Computed values

Compound  Space group  Theory  Unit cell volume [Å³]  Number of atoms in the cell
ordered In<sub>0.5</sub>Ga<sub>0.5</sub>Te  Pbca, #61  r2SCAN  1109  32